r²SCAN run on Y3Zr5O3N4 (space group R3m) finished: resistivity at 300 K of a square wire 8 nm wide in r2SCAN = 61.6 μΩ cm
r²SCAN run on YZr2N3 (space group P-3m1) finished: resistivity at 300 K of a square wire 8 nm wide in r2SCAN = 30.0 μΩ cm